DFT results

Compound	Symmetry	Theory	Result
cubic ZnNi<sub>2</sub>Ga	No. 225	r2SCAN meta-GGA	volume of the unit cell 187.7 Å³; number of atoms in the cell 16
tetragonal LaScZn<sub>2</sub>	No. 123	r2SCAN meta-GGA	conventional cell volume 88.50 Å³; number of formula units Z 1; volume per atom 22.13 Å³
trigonal TlSmSnBr<sub>6</sub>	No. 149	r²SCAN+rVV10	unit cell volume 333.4 Å³; number of formula units Z 1; volume per atom 37.05 Å³
orthorhombic La<sub>2</sub>Si<sub>3</sub>	No. 44	r²SCAN+rVV10	volume of the unit cell 249.9 Å³; number of formula units Z 2; volume per atom 24.99 Å³